crystal & symmetry & functional & remark & result \\
\hline
In$_{3}$PAs$_{2}$ & I$\bar{4}$m2 & MACE-MPA-0 (machine-learned potential) & - & unit cell volume 343.5 Å³; number of formula units Z 2; volume per atom 28.62 Å³ \\
ZrTa4S & P4/nmm & DFT (r2SCAN) & - & cell volume (Z = 2) 220.0 Å³ \\
AlB$_{3}$As$_{4}$ & Imm2 & GFN1-xTB (tight binding) & doubtful: it relaxed to a cell whose proportions differ from the given one's by over 8% & unit cell volume (16 atoms) 266.5 Å³ \\
CsNaSrSi$_{4}$ & P2$_{1}$3 & DFT (r2SCAN) & - & unit cell volume (28 atoms) 829.1 Å³ \\
Cu3TiSe4 & P-43m & DFT (r2SCAN) & - & volume of the conventional unit cell 178.2 Å³; number of formula units Z 1 \\
TiMo2VS8 & P-6m2 & PBE+D3(BJ) & - & cell volume V 207.8 Å³; number of atoms in the cell 12 \\
Hf$_{3}$Si & Pmmn & vdW-DF2 & - & volume of the conventional unit cell (8 atoms) 164.9 Å³ \\
NaCeSe2 & R-3m & DFT (r2SCAN) & - & cell volume (hexagonal axes) 333.6 Å³; number of atoms in the cell 12; volume per atom 27.80 Å³ \\
KAlS$_{2}$ & I$\bar{4}$2d & HSEsol & - & unit-cell volume (16 atoms) 392.3 Å³; volume per atom 24.52 Å³ \\
RbRu$_{2}$O$_{6}$ & Fd$\bar{3}$m & DFT (r2SCAN) & - & unit cell volume 1022 Å³; number of atoms in the cell 72; volume per atom 14.20 Å³ \\
Y$_{5}$Si$_{3}$ & P6$_{3}$/mcm & PET-OMAD-S (machine-learned potential) & - & unit cell volume (Z = 2) 381.7 Å³ \\
Cu$_{2}$Al$_{3}$ & P$\bar{3}$m1 & DFT (r2SCAN) & - & unit cell volume (Z = 1) 72.67 Å³ \\
Cd$_{5}$HgSe$_{4}$Te$_{2}$ & P3m1 & DFT (r2SCAN) & - & unit cell volume (Z = 1) 372.4 Å³ \\
layered perovskite potassium tetrafluoromanganate(II) & - & DFT-PBEsol & - & volume of the conventional unit cell 226.7 Å³; number of formula units Z 2; volume per atom 16.20 Å³ \\
Nb2Mo2CN2 & Imm2 & r²SCAN+SOC & - & unit cell volume 161.5 Å³; number of atoms in the cell 14 \\
Na2SrSnO4 & P-6m2 & PET-MAD-S 1.6+D3(BJ) (machine-learned potential) & - & cell volume V 124.9 Å³; number of formula units Z 1 \\